Cs3AuS2 in R-3c
functional: r2SCAN+SOC
valence-band spin splitting: 0.00 meV
valence-band linear Rashba/Dresselhaus spin-splitting coefficient: 0.00 eV Å
CB spin splitting: 0.00 meV
k-linear conduction-band spin-splitting coefficient: 0.00 eV Å

KTiPSe5 in #12
functional: r2SCAN+SOC
valence-band spin splitting: 0.00 meV
valence-band linear Rashba/Dresselhaus spin-splitting coefficient: 0.00 eV Å
CB spin splitting: 0.00 meV
k-linear conduction-band spin-splitting coefficient: 0.00 eV Å

Rb2PtC2 in #164
functional: r2SCAN+SOC
valence-band spin splitting: 0.00 meV
valence-band linear Rashba/Dresselhaus spin-splitting coefficient: 0.00 eV Å
CB spin splitting: 0.00 meV
k-linear conduction-band spin-splitting coefficient: 0.00 eV Å

C3H9Cl2N5 in #2
functional: r2SCAN+SOC
valence-band spin splitting: 0.00 meV
valence-band linear Rashba/Dresselhaus spin-splitting coefficient: 0.00 eV Å
CB spin splitting: 0.00 meV
k-linear conduction-band spin-splitting coefficient: 0.00 eV Å